Q: What does r2SCAN meta-GGA give for BeGeN2 (Pna2_1)?
A: The absolute ratio of negative- to positive-Grüneisen mode contributions to thermal expansion at 300 K, calculated with r²SCAN is 0.00 % and the r2SCAN full-QHA average linear CTE at 300 K is 4.2 ×10⁻⁶ K⁻¹.